DFT results

r²SCAN run on Sc4As2O [I4/mmm], (101) face (remark: on (101), with the saddle 0.76 eV below the gas) finished: barrier to splitting gaseous NH3 in r2SCAN = 0.00 eV
r²SCAN run on Y5SiTe4 [C2/m], (31-2) face (remark: on (31−2), N next to Y, H to Si and Y) finished: barrier to splitting gaseous NH3 in r2SCAN = 0.04 eV, barrier to splitting adsorbed NH3 in r2SCAN = 1.07 eV, transition-state energy for splitting NH3 in r2SCAN = 0.039 eV, energy of NH3's fragments side by side in r2SCAN = -0.69 eV